DFT results

According to r2SCAN+rVV10, P6<sub>3</sub>/mmc Ti<sub>2</sub>AlC (0001) on top of P4/nmm lanthanum oxychloride (001) (remark: this method failed a lab check: work of separation) has a W<sub>sep</sub> of 1.20 J/m^2.
At the r2SCAN+rVV10 level, Fd-3m NdPt<sub>2</sub> (110) on top of Im-3m tungsten (110) shows a W<sub>sep</sub> of 4.16 J/m^2, a d<sub>min</sub> (film–substrate) of 2.48 Å and a Φ(NdPt<sub>2</sub>) − Φ(W) of -1.36 eV.
According to r2SCAN+rVV10, R-3m HgIn (01-12) on top of Fm-3m copper (100), fit 2 has a W<sub>sep</sub> of 2.06 J/m^2, a d<sub>min</sub> (film–substrate) of 2.64 Å and a Φ(HgIn) − Φ(Cu) of -0.544 eV.
According to r2SCAN+rVV10, Pm-3m MgAu(110) on Cmmm Nb5B6(010) has a W<sub>sep</sub> of 2.79 J/m^2, a d<sub>min</sub> (film–substrate) of 2.70 Å and a Φ(MgAu) − Φ(Nb<sub>5</sub>B<sub>6</sub>) of 0.02 eV.
According to r2SCAN+rVV10, Fm-3m lanthanum nitride (100) on top of I4/mmm Sr<sub>2</sub>ZnN<sub>2</sub> (001) has a W<sub>sep</sub> of 1.79 J/m^2, a d<sub>min</sub> (film–substrate) of 2.55 Å and an interface dipole potential of 1.52 eV.
According to r2SCAN+rVV10, Fd-3m bismuth iridate (110) on top of P-4m2 AlInAs<sub>2</sub> (100) [zincblende (110)] (remark: this method failed a lab check: work of separation) has a W<sub>sep</sub> of 1.80 J/m^2.
At the r2SCAN+rVV10 level, Ia-3 scandium oxide (100) on top of Pca2<sub>1</sub> zirconia (100) shows a W<sub>sep</sub> of 1.80 J/m^2, a d<sub>min</sub> (film–substrate) of 2.09 Å and an interface dipole potential of -0.228 eV.
At the r2SCAN+rVV10 level, Fm-3m Fe3Si(111) on Fddd TiSi2(001) shows a W<sub>sep</sub> of 4.09 J/m^2, a d<sub>min</sub> (film–substrate) of 2.24 Å and a Φ(Fe<sub>3</sub>Si) − Φ(TiSi<sub>2</sub>) of 0.0553 eV.